Simulation summary

HSE06 run on monoclinic ZrO2 in P21/c, Ti atom occupying a Zr lattice site adjacent to an Y atom occupying a Zr lattice site finished: (0/-) CTL above the VBM = 0.71 eV, (0/-) CTL below the CBM = 4.49 eV, (-/2-) CTL above the VBM = 4.01 eV, (-/2-) CTL below the CBM = 1.19 eV
HSE06 run on Cd3SiO5 in P4/nmm, interstitial H atom finished: (+/0) CTL above the VBM = 2.50 eV, (+/0) CTL below the CBM = 0.02 eV
HSE06 run on BiSbTe3 in P2/m, Ti atom occupying a Bi lattice site finished: (+/0) CTL above the VBM = 0.06 eV, (+/0) CTL below the CBM = 0.58 eV
r2SCAN run on GaN, Be atom occupying a Ga lattice site adjacent to a vacancy on the N sublattice finished: (2+/0) CTL above the VBM = 0.42 eV